## rhombohedral Ir3Ta2Mg2 in R-3m
DFT (r2SCAN) results
unit-cell volume (hexagonal axes): 369.6 Å³
number of formula units Z: 3

## Ti5TaSiC3 in P3m1
PET-OMat-S (machine-learned potential) results
unit cell volume (Z = 1): 136.5 Å³

## orthorhombic ordered InP0.25As0.5Sb0.25 in Amm2
GFN1-xTB (tight binding) results
unit-cell volume: 460.7 Å³
number of atoms in the cell: 16

## rhombohedral WB6O12 in R-3
DFT (r2SCAN) results
conventional cell volume (hexagonal axes): 755.2 Å³
number of formula units Z: 3

## Cd5Si5Sb2As8 in C2
DFT (r2SCAN) results
unit cell volume (80 atoms): 2012 Å³

## triclinic Ir2ScAgO6 in P-1
DFT (r2SCAN) results
unit cell volume: 229.2 Å³
number of formula units Z: 2

## monoclinic C2H5N7O4 in P21/c
CHGNet 0.3.0+D3(BJ) (machine-learned potential) results
remark: doubtful: it relaxed to a cell whose proportions differ from the given one's by over 8%
volume of the unit cell: 678.8 Å³
number of atoms in the cell: 72
volume per atom: 9.428 Å³

## L10 HgPt
DFT (PBE) results
cell volume (2 atoms): 36.32 Å³
volume per atom: 18.16 Å³

## rhombohedral ordered KCl0.6Br0.4 in R-3m
DFT (PBEsol) results
volume of the unit cell (hexagonal axes): 969.2 Å³
number of atoms in the cell: 30
volume per atom: 32.31 Å³

## tetragonal Mo16PdMg7O32 in I-42m
r2SCAN+U results
unit cell volume (Z = 2): 1366 Å³

## tetragonal PbNa in P4/mmm
revPBE results
cell volume V: 61.55 Å³
number of formula units Z: 1
volume per atom: 30.77 Å³

## hexagonal ordered Sc2In0.5Ga0.5N in P-6m2
MS-PBEl results
cell volume (8 atoms): 133.8 Å³

## TaNb4CN4 in P-6m2
PET-OMAD-S (machine-learned potential) results
unit cell volume (Z = 1): 107.8 Å³

## monoclinic TiCr2Te4 in C2/m
PET-OMat-S (machine-learned potential) results
unit-cell volume: 348.9 Å³
number of formula units Z: 2
volume per atom: 24.92 Å³

## tetragonal GaZnNiCo in I-4m2
DFT (PBEsol) results
cell volume V (Z = 2): 91.88 Å³

## cubic RuMoV2 in Fm-3m
r2SCAN+SOC results
unit cell volume (Z = 4): 220.1 Å³